At the HSE06 level, Mg2BeO3 [Cc] shows a mean distance from the O site to its first shell of neighbours of 1.691 Å.